{"compound": "La2CuFeO6", "space_group": "P21/c", "method": "r²SCAN", "cell volume (20 atoms) [Å³]": 235.2}
{"compound": "Cu2ZnSi2", "space_group": "C2/m", "method": "r²SCAN", "conventional cell volume [Å³]": 145.6, "number of formula units Z": 2, "volume per atom [Å³]": 14.56}
{"compound": "InAl2N3", "space_group": "P-3m1", "method": "PBEsol", "unit cell volume [Å³]": 58.19, "number of formula units Z": 1, "volume per atom [Å³]": 9.698}
{"compound": "MgGaF5", "space_group": "C2/c", "method": "HSE06", "cell volume (28 atoms) [Å³]": 336.1}
{"compound": "ScSi2NbTe8", "space_group": "Cm", "method": "PBEsol", "volume of the unit cell (Z = 2) [Å³]": 644.4}
{"compound": "BaCoGaN2", "space_group": "P1", "method": "r²SCAN", "unit cell volume (80 atoms) [Å³]": 1367}
{"compound": "RbMnCrCl6", "space_group": "R3", "method": "PBE", "conventional cell volume (hexagonal axes) [Å³]": 697.4, "number of formula units Z": 3}
{"compound": "MgNi2Pd9Te2", "space_group": "Pm", "method": "r²SCAN", "unit cell volume [Å³]": 222.5, "number of atoms in the cell": 14}
{"compound": "RuNiPtTi", "space_group": "F-43m", "method": "PBEsol", "unit cell volume (16 atoms) [Å³]": 218.6, "volume per atom [Å³]": 13.66}
{"compound": "SrPd6Sn4", "space_group": "P-6m2", "method": "PBEsol", "unit cell volume [Å³]": 210.8, "number of formula units Z": 1, "volume per atom [Å³]": 19.16}
{"compound": "PdMg4", "space_group": "Ccce", "method": "r2SCAN+rVV10", "conventional cell volume (20 atoms) [Å³]": 431.8}
{"compound": "Rh3PdSi2", "space_group": "Pmc21", "method": "r²SCAN", "unit cell volume [Å³]": 161.9, "number of atoms in the cell": 12}
{"compound": "IrRhCo2", "space_group": "R-3m", "method": "PBE", "cell volume (hexagonal axes) [Å³]": 154.3, "number of atoms in the cell": 12}
{"compound": "Ga4N3Sb", "space_group": "P3m1", "method": "GFN1-xTB (tight binding)", "cell volume (Z = 1) [Å³]": 127.5}
{"compound": "NaAl(PO4)F", "space_group": "C2/c", "method": "r2SCAN+rVV10", "unit cell volume (32 atoms) [Å³]": 324.2}
{"compound": "Cu", "space_group": "Fm-3m", "method": "PBE", "cell volume V [Å³]": 47.97, "number of atoms in the cell": 4}